DFT results

At the DFT-r2SCAN level, Ni3Ir2 in R-3m shows a Curie temperature of 635 K, a mean field temperature of 850 K, a Curie Weiss temperature of 823 K and a magnon bandwidth of 808 meV.

At the DFT-HSE06 level, monoclinic lithium neptunium tin selenide Li2NpSn3Se6 in C2/m, monoclinic shows a calculated least direct gap of 1.17 eV.

At the DFT-HSE06 level, BiPuCl6 in R-3 shows a calculated band gap of 3.28 eV.

According to DD-RSH-CAM, a substitutional gallium impurity at the silicon site in alpha-Si3N4 (6c position, (x, y, z) = (0.09, 0.83, 0.29)) (remark: further charges may be stable) has a zero phonon line (electron capture at charge 0) of 5.78 eV, a relaxation energy (electron capture at charge 0) of 0.99 eV, a mean phonon energy (electron capture at charge 0) of 86 meV, a lower bound on the Huang Rhys factor (electron capture at charge 0) of 11.5, a classical barrier to nonradiative capture (electron capture at charge 0) of 5.79 eV and an emission peak if radiative (electron capture at charge 0) of 4.79 eV.